{"compound": "scandium aluminum nitride ScAlN2", "space_group": "C2/m", "method": "DFT-PBEsol", "conventional cell volume [Å³]": 183.6, "number of atoms in the cell": 16, "volume per atom [Å³]": 11.47}
{"compound": "CuV2O6", "space_group": "C2/c", "method": "r2SCAN+U", "unit cell volume (36 atoms) [Å³]": 491.4, "volume per atom [Å³]": 13.65}
{"compound": "mercury manganese aluminum selenide HgMnAl4Se8", "space_group": "F-43m", "method": "PET-OMat-S (machine-learned potential)", "remark": "not the ground state", "cell volume V (56 atoms) [Å³]": 1292, "volume per atom [Å³]": 23.07}
{"compound": "BaSrLa2Ni2O8", "space_group": "Amm2", "method": "PET-OMAD-S (machine-learned potential)", "unit-cell volume [Å³]": 369.3, "number of formula units Z": 2}
{"compound": "TaNi4Pt intermetallic", "space_group": "F-43m", "method": "DFT-r2SCAN", "cell volume V (Z = 4) [Å³]": 290.2}
{"compound": "Cs2KCl3", "space_group": "P-3m1", "method": "DFT-r2SCAN", "unit cell volume (Z = 1) [Å³]": 231.7}
{"compound": "Cu9O2(PO4)4(OH)2", "space_group": "P-1", "method": "DFT-r2SCAN", "volume of the conventional unit cell [Å³]": 375.9, "number of atoms in the cell": 35, "volume per atom [Å³]": 10.74}
{"compound": "HfTiAg2 intermetallic", "space_group": "P4mm", "method": "WC", "unit cell volume [Å³]": 70.88, "number of atoms in the cell": 4}